Formula & Symmetry & Theory & Photon-energy span of the hyperbolic band [eV] & C*$_{ab}$ & Color coordinate L* & Colour coordinate a* & Colour coordinate b* & Minimum plasma energy over polarizations [eV] \\
\hline
Cu$_2$BaSb$_2$ & #129 & r2SCAN & 0.24 & 10 & 69 & -3 & -9 & 2.37 \\
Y2PdPt & Fm-3m & r2SCAN & 0.00 & 9 & 73 & 1 & 8 & 6.05 \\
Ti$_3$AlN$_2$ MAX phase & - & r2SCAN & 0.00 & 1 & 80 & 1 & 0.00 & 2.45 \\
Mg$_{17}$Sr$_2$ & #166 & r2SCAN & 0.00 & 1 & 93 & -1 & -1 & 3.89 \\
SrCu2As2 & P4/nmm & r2SCAN & 0.39 & 12 & 61 & 5 & -11 & 2.46 \\
PtBaP & #198 & r2SCAN+rVV10 & 0.00 & 3 & 70 & -3 & 0.00 & 1.73 \\
B2 RuSc & #221 & r2SCAN & 0.00 & 9 & 68 & -9 & -3 & 7.58 \\
B2 CdCa & - & r2SCAN & 0.00 & 12 & 75 & -10 & -7 & 6.47 \\